First-principles data

crystal	space group	method	result
Li₅NbO₅	C2/m	DFT-r2SCAN	nearest-neighbour bond length d(Li–O) 1.93 angstrom; nearest-neighbour bond length d(Nb–O) 1.98 angstrom
Mg₂PdAu	P4/mmm	DFT-r2SCAN	nearest-neighbour bond length d(Mg–Au) 2.78 angstrom; nearest-neighbour bond length d(Mg–Pd) 2.78 angstrom
HgHF₃	P2₁/c	DFT-r2SCAN	nearest-neighbour bond length d(H–F) 1.05 angstrom; nearest-neighbour bond length d(Hg–F) 2.26 angstrom
TlBeGaCl4	P21/m	r2SCAN+rVV10	nearest-neighbour bond length d(Be–Cl) 2.01 angstrom; nearest-neighbour bond length d(Ga–Cl) 2.82 angstrom; nearest-neighbour bond length d(Tl–Cl) 3.23 angstrom
beta′-arsenic(III) telluride	P2₁/m	r2SCAN+rVV10	nearest-neighbour bond length d(As–Te) 2.72 angstrom
Na₃Ag₄F₈	C2/m	DFT-r2SCAN	nearest-neighbour bond length d(Ag–F) 2.22 angstrom; nearest-neighbour bond length d(Na–F) 2.28 angstrom
Cr₄GeC₂As	P6̄m2	DFT-r2SCAN	nearest-neighbour bond length d(Cr–C) 2.03 angstrom; nearest-neighbour bond length d(Cr–As) 2.54 angstrom; nearest-neighbour bond length d(Cr–Ge) 2.66 angstrom
La₅Ga₂Si	I4/mcm	DFT-r2SCAN	nearest-neighbour spacing d(Ga–Ga) 2.76 angstrom; nearest-neighbour bond length d(La–Ga) 3.19 angstrom; nearest-neighbour bond length d(La–Si) 3.35 angstrom
Tl2Ba2USe6	C2/m	r2SCAN+rVV10	nearest-neighbour bond length d(U–Se) 2.69 angstrom; nearest-neighbour bond length d(Tl–Se) 3.13 angstrom; nearest-neighbour bond length d(Ba–Se) 3.23 angstrom
Ni₂ZnAl₂	P3̄m1	DFT-r2SCAN	nearest-neighbour bond length d(Ni–Zn) 2.43 angstrom; nearest-neighbour bond length d(Ni–Al) 2.44 angstrom
Na₄YNp₃Se₈	R3̄m	r2SCAN+rVV10	nearest-neighbour bond length d(Y–Se) 2.88 angstrom; nearest-neighbour bond length d(Np–Se) 2.93 angstrom; nearest-neighbour bond length d(Na–Se) 3.01 angstrom
Ca₃Ni₃Si₂	Pnma	DFT-r2SCAN	nearest-neighbour bond length d(Ni–Si) 2.25 angstrom; nearest-neighbour bond length d(Ca–Ni) 2.79 angstrom; nearest-neighbour bond length d(Ca–Si) 2.99 angstrom
Rb₂US₃	C2/m	r2SCAN+rVV10	nearest-neighbour bond length d(U–S) 2.74 angstrom; nearest-neighbour bond length d(Rb–S) 3.13 angstrom
Cs₃AsBr₆	P2₁/c	r2SCAN+rVV10	nearest-neighbour bond length d(As–Br) 2.65 angstrom; nearest-neighbour bond length d(Cs–Br) 3.42 angstrom
SrMg₅Sn₃	Cmcm	DFT-r2SCAN	nearest-neighbour bond length d(Mg–Sn) 2.85 angstrom; nearest-neighbour spacing d(Mg–Mg) 3.00 angstrom; nearest-neighbour bond length d(Sr–Sn) 3.49 angstrom
YbSn	P4/mmm	DFT-r2SCAN	nearest-neighbour bond length d(Yb–Sn) 3.29 angstrom